Calculated properties

| compound | symmetry | case | functional | min. optical phonon freq. at Γ (imag. as negative) [cm-1] |
|---|---|---|---|---|
| rhombohedral scandium indium aluminum arsenide ScIn2Al2As5 | R3m, No. 160 | - | PET-OMAD-S (machine-learned potential) | 11.61 |
| hcp Ag | P63/mmc | +2% biaxial strain in the (11-20) plane, other dimensions held | GGA-PBEsol | 59.12 |
| orthorhombic Ag-Li compound Ag5Li | Pmmm, No. 47 | - | MACE-MPA-0 (machine-learned potential) | 37.20 |
| tetragonal Sr-Mg-Zn compound SrMgZn5 | I-4m2, No. 119 | - | PET-MAD-S 1.6 (machine-learned potential) | 74.51 |